Calculated properties

Crystal; Space group; Case; Method; Result
L12 Ni3Sn; Pm-3m; -; DFT-PBEsol; lowest ω_opt(Γ) (< 0 if imaginary) 147.3 cm^-1
Mg2HfZn3; P4/mmm; -; PET-MAD-S 1.6 (machine-learned potential); lowest ω_opt(Γ) (< 0 if imaginary) 87.13 cm^-1
monoclinic ordered Hf0.5Ti0.5Te2; P2/m, monoclinic; external pressure of 4.5 GPa; HSE06+D3(BJ); lowest ω_opt(Γ) (< 0 if imaginary) 89.95 cm^-1
rhombohedral AlAs2Ga3P2; R3m, rhombohedral; -; DFT-r2SCAN; "lowest ω_opt(Γ) (< 0 if imaginary) 58.35 cm^-1; mean clamped-ion dielectric constant 9.615; zero-frequency electronic refractive index (directional average) 3.101"
orthorhombic AgCsRbSb; Ama2, orthorhombic; -; DFT-PBEsol; lowest ω_opt(Γ) (< 0 if imaginary) 32.83 cm^-1
tetragonal ordered Ge0.25Si0.75; I-42d, tetragonal; uniaxial [100] strain of +3%, laterally clamped; Tersoff (force field); lowest ω_opt(Γ) (< 0 if imaginary) 182.2 cm^-1
tetragonal Cl2Cs; I4/mmm, tetragonal; -1.5% [100] uniaxial strain; AM05; "lowest ω_opt(Γ) (< 0 if imaginary) 18.91 cm^-1; mean clamped-ion dielectric constant 2.905; zero-frequency electronic refractive index (directional average) 1.704"
tetragonal Cd3SeTe4Zn2; I-4m2, tetragonal; -; MACE-MPA-0 (machine-learned potential); lowest ω_opt(Γ) (< 0 if imaginary) 28.47 cm^-1
trigonal Cd6Se5Te; P3m1, trigonal; -; DFT-r2SCAN; "lowest ω_opt(Γ) (< 0 if imaginary) 19.89 cm^-1; average lattice thermal conductivity at 300 K 4.681 W/mK; lattice thermal conductivity perpendicular to the c axis at 300 K 4.939 W/mK; orientation-averaged phonon thermal conductivity at 300 K for isotopically pure material 4.760 W/mK"
Ge5SnS4Se2; P-3m1; -; DFT-PBEsol; lowest ω_opt(Γ) (< 0 if imaginary) -77.96 cm^-1
trigonal Mo3S3Se2Te; P3m1, trigonal; -; rVV10; lowest ω_opt(Γ) (< 0 if imaginary) 16.07 cm^-1
hexagonal CdSnSr; P6_3mc, hexagonal; -; PET-OMat-S (machine-learned potential); lowest ω_opt(Γ) (< 0 if imaginary) 69.88 cm^-1